Calculated properties

MnSrKBr5 [No. 15] was studied in r2SCAN+U+rVV10, where its average Bader volume of K equals 23.8 Å3, its average Bader volume of Sr equals 19.5 Å3, its average Bader volume of Mn equals 15.3 Å3 and its average Bader volume of Br equals 45.0 Å3.
Within r2SCAN+rVV10, SrBaNI [No. 166] is found to have an average Bader volume of Ba of 27.7 Å3, an average Bader volume of Sr of 19.7 Å3, an average Bader volume of N of 23.0 Å3 and an average Bader volume of I of 44.8 Å3.
Within r2SCAN+rVV10, ordered Rb0.5Na0.5GeAs [No. 156] is found to have an average Bader volume of Rb of 27.6 Å3, an average Bader volume of Na of 10.2 Å3, an average Bader volume of Ge of 27.4 Å3 and an average Bader volume of As of 30.9 Å3.
Y4NSe2S [No. 10] was studied in r²SCAN, where its average Bader volume of Y equals 15.3 Å3, its average Bader volume of N equals 18.5 Å3, its average Bader volume of Se equals 30.6 Å3 and its average Bader volume of S equals 25.9 Å3.
Within r²SCAN, TlAgC2O6 [No. 148] is found to have an average Bader volume of Tl of 15.8 Å3, an average Bader volume of Ag of 18.7 Å3, an average Bader volume of C of 3.3 Å3 and an average Bader volume of O of 13.7 Å3.
Within r²SCAN, ordered Ga0.5Al0.5P [No. 115] is found to have an average Bader volume of Ga of 14.8 Å3, an average Bader volume of Al of 6.3 Å3 and an average Bader volume of P of 30.3 Å3.
Within r2SCAN+U+rVV10, Mn2CoO6 [No. 64] is found to have an average Bader volume of Co of 6.8 Å3, an average Bader volume of Mn of 6.8 Å3 and an average Bader volume of O of 12.3 Å3.
CaRb2H2F2 [No. 139] was studied in r²SCAN, where its average Bader volume of Rb equals 27.8 Å3, its average Bader volume of Ca equals 12.9 Å3, its average Bader volume of H equals 14.3 Å3 and its average Bader volume of F equals 19.2 Å3.
Ga2Zn2ScLa [No. 164] was studied in r²SCAN, where its average Bader volume of La equals 24.7 Å3, its average Bader volume of Sc equals 11.8 Å3, its average Bader volume of Zn equals 19.1 Å3 and its average Bader volume of Ga equals 23.2 Å3.
Mo2Zn2Al7 [C2/m] was studied in r²SCAN, where its average Bader volume of Mo equals 27.1 Å3, its average Bader volume of Zn equals 19.1 Å3 and its average Bader volume of Al equals 11.4 Å3.
SnZnRuCo [No. 216] was studied in r²SCAN, where its average Bader volume of Co equals 12.6 Å3, its average Bader volume of Ru equals 17.6 Å3, its average Bader volume of Zn equals 11.4 Å3 and its average Bader volume of Sn equals 15.7 Å3.
Within r²SCAN, monoclinic yttrium oxytungstate is found to have an average Bader volume of Y of 12.0 Å3, an average Bader volume of W of 9.0 Å3 and an average Bader volume of O of 13.2 Å3.
Within r²SCAN, Cu5Pd4 [No. 139] is found to have an average Bader volume of Pd of 15.3 Å3 and an average Bader volume of Cu of 11.4 Å3.
Within r²SCAN, Cu4Na3S4 [No. 55] is found to have an average Bader volume of Na of 9.3 Å3, an average Bader volume of Cu of 12.8 Å3 and an average Bader volume of S of 28.5 Å3.
Within r²SCAN, PtMgAsO6 [No. 163] is found to have an average Bader volume of Mg of 4.9 Å3, an average Bader volume of Pt of 11.9 Å3, an average Bader volume of As of 5.9 Å3 and an average Bader volume of O of 12.0 Å3.
SrYS2 [R-3m] was studied in r²SCAN, where its average Bader volume of Sr equals 18.4 Å3, its average Bader volume of Y equals 15.6 Å3 and its average Bader volume of S equals 30.5 Å3.